First-principles data

Formula	Space group	System	Theory	Remark	Adsorption energy of H by HSE06+D4 [eV]
Ba3Mn2O8	R-3m	(0001) surface plane	the study of adsorption in HSE06+D4 (starting from r2SCAN's structures)	-	-0.62
anti-K2NiF4-type Ca4Sb2O	-	(001) surface plane	the study of adsorption in HSE06+D4 (starting from r2SCAN+rVV10's structures)	at this coverage	1.47